Calculated properties

## Pb2O3 (100)/YScO3 (001) heterointerface
r2SCAN+rVV10 with HSE06 band edges results
valence offset (film less substrate): 0.55 eV
conduction offset (film less substrate): -3.77 eV

## AlP (110)/CuAlS2 (110) heterointerface, coincidence cell 3
r2SCAN+rVV10 results
remark: this method missed its lab check
valence offset (film less substrate): -0.15 eV
conduction offset (film less substrate): -0.52 eV

## BaMoO4 (112)/TlBiS2 (0001) heterointerface
r2SCAN+rVV10 with HSE06 band edges results
valence offset (film less substrate): -3.86 eV

## Na3As (10-10)/ScAlO3 (110) heterointerface
r2SCAN+rVV10 with HSE06 band edges results
valence offset (film less substrate): 3.83 eV
conduction offset (film less substrate): -1.99 eV

## Si (111)/Ba5Nb4O15 (0001) heterointerface
r2SCAN+rVV10 with HSE06 band edges results
valence offset (film less substrate): 1.17 eV
conduction offset (film less substrate): -1.82 eV

## Gd2Ti2O7 (110)/InP (110) heterointerface
r2SCAN+rVV10 with HSE06 band edges results
remark: 4f levels left out
valence offset (film less substrate): -2.72 eV
conduction offset (film less substrate): 0.388 eV

## NaBr (100)/monoclinic Ga2O3 (100) heterointerface
r2SCAN+rVV10 with HSE06 band edges results
valence offset (film less substrate): 0.882 eV
conduction offset (film less substrate): 2.05 eV

## R-3m RbTbSe2(10-11) on Fd-3m Si(100)
r2SCAN+rVV10 with HSE06 band edges results
remark: 4f levels left out
valence offset (film less substrate): -1.09 eV
conduction offset (film less substrate): 0.332 eV

## P-3m1 SrMg2Sb2(0001) on Pm-3m BaSnO3(100), fit 2
r2SCAN+rVV10 with HSE06 band edges results
valence offset (film less substrate): 2.86 eV
conduction offset (film less substrate): 1.57 eV

## monoclinic HfO2 (10-1)/Te2O5 (001) heterointerface
r2SCAN+rVV10 with HSE06 band edges results
valence offset (film less substrate): 0.0326 eV
conduction offset (film less substrate): 2.36 eV

## CaWO4 (112)/hexagonal CdSe (10-10) heterointerface, coincidence cell 2
r2SCAN+rVV10 with HSE06 band edges results
valence offset (film less substrate): -2.85 eV
conduction offset (film less substrate): 1.27 eV

## PdSe2 (001)/Sr2Sn (001) heterointerface
r2SCAN+rVV10 with HSE06 band edges results
valence offset (film less substrate): -0.157 eV

## CaSO4 (100)/Ba2ZnN2 (101) heterointerface
r2SCAN+rVV10 with HSE06 band edges results
valence offset (film less substrate): -5.24 eV
conduction offset (film less substrate): 1.79 eV

## NaScO2 (0001)/WSe2 (0001) heterointerface
r2SCAN+rVV10 with HSE06 band edges results
valence offset (film less substrate): 0.138 eV
conduction offset (film less substrate): 4.51 eV

## CdZnTe2 (100) [zincblende (110)]/InAs (110) heterointerface
r2SCAN+rVV10 with HSE06 band edges results
remark: not checked against measurements
valence offset (film less substrate): -0.10 eV
conduction offset (film less substrate): 1.14 eV

## MgB7 (001)/GeSe (001) heterointerface
r2SCAN+rVV10 with HSE06 band edges results
valence offset (film less substrate): -0.686 eV
conduction offset (film less substrate): 0.135 eV